[DFT (PBEsol)] B2AsN [P-4m2]: volume of the unit cell = 112.5 Å³, number of formula units Z = 3, volume per atom = 9.375 Å³
[HSE06 hybrid DFT] AuSn4P2 [C2/m]: volume of the conventional unit cell (14 atoms) = 347.6 Å³